Task: estimate the PET-OMat-S (machine-learned potential) result for monoclinic Al6As2PSb3 (Cm).
Answer: conventional cell volume (Z = 2) 630.8 Å³

Task: estimate the HSE result for tetragonal SrAuZn2Sn (I4mm).
Answer: unit cell volume 231.3 Å³ and number of atoms in the cell 10

Task: estimate the r²SCAN result for CaMgAu5 (I-4m2).
Answer: cell volume 271.7 Å³ and number of atoms in the cell 14

Task: estimate the r²SCAN result for tetragonal ScCo8 (I4/mmm).
Answer: unit-cell volume (18 atoms) 211.5 Å³

Q: What does r²SCAN give for tetragonal ZrCuGe2 (P4/nmm)?
A: The unit cell volume (8 atoms) is 132.0 Å³.

Task: estimate the r²SCAN result for monoclinic La4Al3In (C2/m).
Answer: unit cell volume (16 atoms) 439.3 Å³ and volume per atom 27.45 Å³

Task: estimate the SevenNet-l3i5+D3(BJ) (machine-learned potential) result for tetragonal Ca4BiSb3Se8F4 (I4mm).
Answer: unit-cell volume 899.8 Å³ and number of atoms in the cell 40

Task: estimate the r²SCAN+D3(BJ) result for monoclinic CuC4N2H4Cl2 (C2/m).
Answer: unit-cell volume (Z = 2) 293.4 Å³

Q: What does r²SCAN give for orthorhombic Sr3In3Ga2 (Cmcm)?
A: The unit cell volume (Z = 4) is 922.2 Å³.

Q: What does r²SCAN give for Ca2SnSe3 (C2/m)?
A: The unit-cell volume (24 atoms) is 645.1 Å³.

Task: estimate the r²SCAN result for rhombohedral InAl3AsSb3 (R3m).
Answer: unit cell volume (hexagonal axes) 696.5 Å³ and number of atoms in the cell 24

Q: What does PBE+D3(BJ) give for hexagonal AlVTe4 (P-6m2)?
A: The unit cell volume (6 atoms) is 150.1 Å³ and the volume per atom is 25.02 Å³.

Q: What does GGA-PBEsol give for tetragonal SrGeSSe (P4/mmm)?
A: The unit cell volume is 99.06 Å³ and the number of atoms in the cell is 4.

Q: What does MACE-MPA-0 (machine-learned potential) give for LaMoO4 (I41/amd)?
A: The unit cell volume is 404.6 Å³ and the number of formula units Z is 4.

Q: What does r²SCAN give for trigonal RhSn4 (P3121)?
A: The unit cell volume (Z = 3) is 349.8 Å³.

Task: estimate the GGA-PBE result for alpha-Cs3Sb2Cl9 (P-3m1).
Answer: volume of the conventional unit cell 505.3 Å³ and number of formula units Z 1